formula & space group & case & theory & remark & result \\
\hline
RbHg3F9 & P6/mmm & - & DFT-HSE06 & - & computed Eg (with SOC) 0.00 eV \\
PrRh3B(100) & #221 & Rh2B-terminated, with PrRh beneath & DFT-r2SCAN & - & work function 5.25 eV \\
ScTi2Pt9 & #123 & - & DFT-r2SCAN & - & bulk modulus B 244 GPa \\
Zr5Rh4Zn & #123 & - & DFT-r2SCAN & - & zirconium 4d occupation number per atom 3.0; zirconium 4d band centre (filled states only, Fermi level at zero) -2.76 eV; rhodium 4d occupation number per atom 8.3; rhodium 4d band centre (filled states only, Fermi level at zero) -3.24 eV; zinc 3d occupation number per atom 9.9; zinc 3d band centre (filled states only, Fermi level at zero) -7.52 eV \\
Ni3Mo2O8(SeO3) & P-1 & - & r2SCAN+U & - & bulk modulus B 124 GPa \\
InGeF7 & P21 & - & DFT-r2SCAN & - & elastic stiffness constant C44 48.6 GPa; elastic stiffness constant C55 15.7 GPa; elastic stiffness constant C66 87.1 GPa; elastic stiffness constant C15 4.8 GPa; elastic stiffness constant C25 4.2 GPa; elastic stiffness constant C35 16.5 GPa \\
alpha-quartz SiO2 & P3221 & S on O's site next to interstitial Cu & DFT-r2SCAN & S_O–Cu_i(+2) is lower with its parts further apart & Eb (energy released on pairing) for S_O[+] + Cu_i[+] → (S_O–Cu_i)[2+] 0.26 eV \\
BaFeRhAs2(100) & #119 & film 4.0 angstroms in thickness & DFT-PBEsol & - & net magnetic moment μ 0.49 Bohr magnetons per atom \\
HgAs2 & #98 & - & DFT-r2SCAN & - & ρ 7.45 g cm⁻³; energy of cohesion 2.04 eV/atom; total DOS at the Fermi energy 0.11 per eV per atom \\
YAtBr2 & #12 & - & r2SCAN+rVV10 & - & yttrium 4d occupation number per atom 1.7; astatine 6p occupation number per atom 5.3; mean energy of the filled astatine 6p states measured from the valence band edge -0.78 eV; bromine 4p occupation number per atom 5.4; mean energy of the filled bromine 4p states measured from the valence band edge -2.11 eV \\
NaGaS2 & I-42d & - & PET-OMat-S (machine-learned potential) & - & elastic stiffness c44 23.33 GPa; ν_VRH 0.327; longitudinal acoustic velocity (polycrystalline average) 4.398 km/s; isotropic aggregate VS 2.229 km/s; ΘD (elastic) 259.0 K \\
Cu2HgSnTeSe3 & Cm & 119Sn Mössbauer spectrum & r2SCAN+rVV10 & - & isomeric shift of Sn referred to CaSnO3 or SnO2 1.97 mm/s; quadrupole splitting ΔEQ of Sn 0.19 mm/s; zz component of the Sn electric-field-gradient tensor in its principal axis system -2.16 ×10²¹ V/m²; asymmetry parameter of the electric field gradient at Sn 0.63 \\